DFT results

[PBEsol+SOC] Ba2AuAs (R-3m) (remark: doubtful: it includes the strain energy of another functional's geometry): E − E(Fm-3m) = 97.11 meV atom⁻¹
[DFT-PBEsol] Rb2O (P-3m1): E − E(Fm-3m) = 19.43 meV atom⁻¹